First-principles data

Be3ZnTe4 in P-43m, carriers: holes | a thermal average over PBEsol's bands (fitted to HSE06's, with spin-orbit coupling) | holes' conductivity mass on HSE06's bands: 0.438 mₑ